First-principles data

SrPt2B2 (space group Fddd, No. 70); LDA; DOS within ~0.2 eV of EF: 0.436 states/eV per atom
Nb5Pd4P4 (space group I4/m, No. 87); r²SCAN; real part of the relative permittivity at 633 nm: 3.2; ε″(633 nm): 21
CsK2In3Br6 (space group C2/m, No. 12); r2SCAN+rVV10; ΔE_hull: 54 meV/atom; E_coh: 2.95 eV/atom; ρ_calc: 4.26 g/cm3
Ca2ZnIrO6 (space group C2/m, No. 12); r²SCAN; B/G ratio: 3.03; longitudinal elastic wave velocity (vl): 5.95 km/s; transverse wave speed cT: 2.85 km/s; Debye velocity: 3.20 km/s; TD: 421 K; minimum lattice thermal conductivity κ_min: 1.3 W/m-K
SrCu2BSe4 (space group I-42m, No. 121); r²SCAN; volume-normalised absorption cross-section of a small spherical particle in water over 400–700 nm: 4.1 μm²/μm³; volume-normalised absorption cross-section of a small spherical particle in water over 700–1350 nm: 12 μm²/μm³
Fm-3m NbN(100) on I41/amd Mo2N(001); r2SCAN+rVV10; work of separation W_sep: 3.27 J/m2; shortest distance across the interface: 2.16 angstrom; V_CPD: -0.410 eV
NiPd2O3 (space group Cm, No. 8); r2SCAN+U; magnetic moment per atom: 0.02 μB/atom
GdOBr (space group P4/nmm), neutral O vacancy, O-rich; r2SCAN+rVV10; formation energy before relaxation: 6.86 eV; variation of the total magnetic moment: 0.0 μB
bilayer of SnS2; r2SCAN+rVV10 (remark: this method failed a lab check: work of separation); ideal work of separation: 0.243 J/m2
Sr2PtAl (space group Amm2, No. 38); r²SCAN; L* (CIELAB colour): 76; CIELAB a*: 1; b* value: 2; C*ab: 2
diamond-cubic germanium (space group Fd-3m, No. 227), As–Ga defect pair (As_Ge–Ga_Ge); HSE; pair binding energy (As_Ge^{•} + Ga_Ge′ -> (As_Ge-Ga_Ge)^{×}, isolated defects minus complex): 0.53 eV
Fe14RhIr (space group P4/mmm, No. 123); r²SCAN; Rh-site Vzz: 0.38 ×10²¹ V/m²; quadrupole asymmetry parameter for rhodium: 0.00